orthorhombic Ir2NdB2 [Fddd]; DFT-r2SCAN; imaginary dielectric function ε2 (interband only) at 0.5 eV: 50; imaginary dielectric function ε2 (interband only) at 0.75 eV: 23; imaginary dielectric function ε2 (interband only) at 1 eV: 14; imaginary dielectric function ε2 (interband only) at 1.25 eV: 9.5; imaginary dielectric function ε2 (interband only) at 1.5 eV: 9.9; imaginary dielectric function ε2 (interband only) at 2 eV: 11
fluorite-type PtAl2 [Fm-3m]; DFT-r2SCAN; imaginary dielectric function ε2 (interband only) at 0.5 eV: 14; imaginary dielectric function ε2 (interband only) at 0.75 eV: 22; imaginary dielectric function ε2 (interband only) at 1 eV: 29; imaginary dielectric function ε2 (interband only) at 1.25 eV: 18; imaginary dielectric function ε2 (interband only) at 1.5 eV: 8.5; imaginary dielectric function ε2 (interband only) at 2 eV: 3.7
cubic NiCoV6 [Pm-3]; DFT-r2SCAN; imaginary dielectric function ε2 (interband only) at 3 eV: 18; imaginary dielectric function ε2 (interband only) at 5 eV: 9.8
tetragonal AgY4La3 [P4/mmm]; DFT-r2SCAN; imaginary dielectric function ε2 (interband only) at 0.5 eV: 50; imaginary dielectric function ε2 (interband only) at 0.75 eV: 38; imaginary dielectric function ε2 (interband only) at 1 eV: 32; imaginary dielectric function ε2 (interband only) at 1.25 eV: 33; imaginary dielectric function ε2 (interband only) at 1.5 eV: 27; imaginary dielectric function ε2 (interband only) at 2 eV: 19
CaIrAlSi2 [I-4m2]; DFT-r2SCAN; imaginary dielectric function ε2 (interband only) at 3 eV: 13; imaginary dielectric function ε2 (interband only) at 5 eV: 9.2
SrRhP [P213]; DFT-r2SCAN; imaginary dielectric function ε2 (interband only) at 0.5 eV: 34; imaginary dielectric function ε2 (interband only) at 0.75 eV: 31; imaginary dielectric function ε2 (interband only) at 1 eV: 32; imaginary dielectric function ε2 (interband only) at 1.25 eV: 24; imaginary dielectric function ε2 (interband only) at 1.5 eV: 16; imaginary dielectric function ε2 (interband only) at 2 eV: 17
TiNb2Mn [I4/mmm]; DFT-r2SCAN; imaginary dielectric function ε2 (interband only) at 3 eV: 24; imaginary dielectric function ε2 (interband only) at 5 eV: 13
CaYAuSe3 [P21/m]; DFT-r2SCAN; imaginary dielectric function ε2 (interband only) at 0.5 eV: 1.2; imaginary dielectric function ε2 (interband only) at 0.75 eV: 0.66; imaginary dielectric function ε2 (interband only) at 1 eV: 0.65; imaginary dielectric function ε2 (interband only) at 1.25 eV: 2.3; imaginary dielectric function ε2 (interband only) at 1.5 eV: 2.5; imaginary dielectric function ε2 (interband only) at 2 eV: 2.2
tetragonal ZnNi4Y2P3 [P-4m2]; DFT-r2SCAN; imaginary dielectric function ε2 (interband only) at 0.5 eV: 72; imaginary dielectric function ε2 (interband only) at 0.75 eV: 30; imaginary dielectric function ε2 (interband only) at 1 eV: 23; imaginary dielectric function ε2 (interband only) at 1.25 eV: 16; imaginary dielectric function ε2 (interband only) at 1.5 eV: 14; imaginary dielectric function ε2 (interband only) at 2 eV: 12
Th2Ru2Tl [Cmmm]; DFT-r2SCAN; imaginary dielectric function ε2 (interband only) at 0.5 eV: 55; imaginary dielectric function ε2 (interband only) at 0.75 eV: 34; imaginary dielectric function ε2 (interband only) at 1 eV: 30; imaginary dielectric function ε2 (interband only) at 1.25 eV: 30; imaginary dielectric function ε2 (interband only) at 1.5 eV: 25; imaginary dielectric function ε2 (interband only) at 2 eV: 20
trigonal Al8Sc3Ca [P3m1]; DFT-r2SCAN; imaginary dielectric function ε2 (interband only) at 3 eV: 19; imaginary dielectric function ε2 (interband only) at 5 eV: 8.1
tetragonal Sn2Rh2Ba [I4/mmm]; DFT-r2SCAN; imaginary dielectric function ε2 (interband only) at 0.5 eV: 27; imaginary dielectric function ε2 (interband only) at 0.75 eV: 29; imaginary dielectric function ε2 (interband only) at 1 eV: 23; imaginary dielectric function ε2 (interband only) at 1.25 eV: 22; imaginary dielectric function ε2 (interband only) at 1.5 eV: 21; imaginary dielectric function ε2 (interband only) at 2 eV: 19